We ran PET-OMat-S+D3(BJ) (machine-learned potential) on full-Heusler AuBa₂Sb and found that its unit cell volume (Z = 4) is 550.6 Å³.

We ran r2SCAN meta-GGA on RhP [Pnma] and found that its volume of the conventional unit cell is 111.4 Å³, its number of formula units Z is 4 and its volume per atom is 13.93 Å³.